Crystal & Symmetry & Theory & Result \\
\hline
ordered MgS0.5Se0.25Te0.25 & I-42m & r²SCAN & volume of the conventional unit cell 416.7 Å³; number of atoms in the cell 16 \\
δ-NiIn & Pm-3m & r²SCAN & volume of the conventional unit cell 30.20 Å³; number of formula units Z 1; volume per atom 15.10 Å³ \\